Simulation summary

1. rhombohedral perovskite BiAlO₃: r²SCAN unit-cell volume (hexagonal axes) 332.7 Å³, number of atoms in the cell 30
2. Br12 Cs4 Pb1 Sn3 [I4/m]: MACE-MPA-0 (machine-learned potential) unit-cell volume 1642 Å³, number of atoms in the cell 40
3. Al48 Ge11 Hf1 O96 [C2/m]: r²SCAN unit-cell volume (Z = 2) 3104 Å³, volume per atom 9.950 Å³
4. Mn3 Pd5 [Cmmm]: r²SCAN unit-cell volume (Z = 2) 237.3 Å³
5. Pt4 Sc1 Y3 [P4/mmm]: vdW-DF-cx unit-cell volume 157.2 Å³, number of formula units Z 1
6. Bi4 S9 Y2 [C2/m]: r2SCAN+rVV10 unit-cell volume (30 atoms) 780.3 Å³
7. HfMoAs2 [Imm2]: PET-OMAD-S (machine-learned potential) unit-cell volume (8 atoms) 138.9 Å³, volume per atom 17.37 Å³
8. C2ZnN2 [I-42d]: r2SCAN+D3(BJ) unit-cell volume 816.0 Å³, number of formula units Z 8
9. Rh4 Ru1 [R3̄m]: optB86b-vdW unit-cell volume (hexagonal axes, Z = 3) 206.1 Å³
10. Na4 O5 Te1 [P1̄]: MACE-MPA-0 (machine-learned potential) unit-cell volume 259.1 Å³, number of atoms in the cell 20, volume per atom 12.95 Å³
11. Cu2 Se1 [Pn3̄m]: r²SCAN unit-cell volume 139.0 Å³, number of atoms in the cell 6
12. Br2 Pt1 Se1 [P2₁/m]: r2SCAN+rVV10 unit-cell volume 205.2 Å³, number of formula units Z 2
13. Fe3 Ni1 Ti8 [P422]: GGA-PBEsol unit-cell volume (Z = 1) 174.0 Å³, volume per atom 14.50 Å³
14. SrMgCu2Ga2 [P-3m1]: r²SCAN unit-cell volume (6 atoms) 117.0 Å³, volume per atom 19.50 Å³
15. In6P4SbAs [Cm]: GFN1-xTB (tight binding) unit-cell volume 667.8 Å³, number of formula units Z 2
16. N1 Ti2 Zr2 [P4/mmm]: r²SCAN unit-cell volume 82.00 Å³, number of atoms in the cell 5